Simulation summary

NiSi2 (C1) at Si richness 0.8 by VASP (PBEsol) => fractional area of exposed {100} planes 11.0 %, relative surface area of the dominant facets 62.5 %, work function spread 145 meV, average surface stress f 2.15 N/m